First-principles data

Cr2 Ga1 O6 V1 (space group R3, #146) by GGA-PBEsol (remark: not the ground state) => conventional cell volume (hexagonal axes, Z = 3) 291.7 Å³
monoclinic MnSb$_{2}$S$_{4}$ by r²SCAN+rVV10 => unit cell volume 657.7 Å³, number of formula units Z 4
In1 Y5 (space group P4/mmm, #123) by SevenNet-0 (machine-learned potential) => unit cell volume (Z = 1) 185.2 Å³, volume per atom 30.86 Å³
Al3 In1 N2 Sb2 (space group R3m, #160) by PET-OMAD-S (machine-learned potential) => unit cell volume (hexagonal axes) 473.5 Å³, number of formula units Z 3
Hf5 Sc1 (space group P-62m, #189) by LAK => unit cell volume 141.4 Å³, number of atoms in the cell 6, volume per atom 23.56 Å³
FeCoIn (space group I4mm) by SevenNet-0 (machine-learned potential) (remark: doubtful: it relaxed to a cell whose proportions differ from the given one's by over 8%) => volume of the unit cell (Z = 2) 88.21 Å³
diamond cubic Si (space group Fd-3m) by r²SCAN => cell volume V 161.4 Å³, number of atoms in the cell 8
Au1 La2 (space group P-3m1, #164) by GGA-PBEsol => cell volume (3 atoms) 92.02 Å³, volume per atom 30.67 Å³
Ge1 O6 Tl3 (space group Cmc2$_{1}$, #36) by r²SCAN => cell volume V 569.6 Å³, number of atoms in the cell 40
Nb1 Zr5 (space group C2/m, #12) by LDA => volume of the unit cell 247.3 Å³, number of formula units Z 2, volume per atom 20.61 Å³
rhombohedral antimony selenide by SevenNet-l3i5+D3(BJ) (machine-learned potential) => unit-cell volume (hexagonal axes, 15 atoms) 388.5 Å³
Ac4 P3 Se1 (space group Cmmm, #65) by r²SCAN => volume of the unit cell 501.6 Å³, number of atoms in the cell 16